According to GGA-PBEsol, Ge3SiO8 (space group P2/m) has a cell volume of 108.3 Å³, a number of formula units Z of 1 and a volume per atom of 9.025 Å³.

At the r²SCAN level, Cu2Ru2O5 (space group Pna21) shows a cell volume (36 atoms) of 376.6 Å³.

According to GGA-PBEsol, MgBe7S5Se3 (space group P3m1) has a cell volume of 257.8 Å³, a number of atoms in the cell of 16 and a volume per atom of 16.11 Å³.

At the r²SCAN level, V12CoSn3 (space group Pmmm) shows a cell volume (16 atoms) of 234.4 Å³.